PBEsol run on MoW2B2 in P4/mbm finished: heat of formation = -0.36 eV per atom
r2SCAN run on UCa2N3 in Immm finished: hole effective mass along the b axis = 9.2 m0, hole effective mass along [001] = 15 m0, hole eff. mass (a direction) = 27 m0
r2SCAN+rVV10 run on trigonal GeO2 (10-10) deposited on orthorhombic AlGaN2 (100) [wurtzite (11-20)] finished: work of separation (WoS) = 3.55 J/m², minimum atom–atom distance between film and substrate = 1.82 Å, interface dipole potential step ΔV = 0.932 eV
r2SCAN+rVV10 run on PuKS2 in R-3m finished: fully spin-polarised energy range at the top of the valence band = 2.13 eV, E_CBM(opposite spin) − E_CBM = 0.99 eV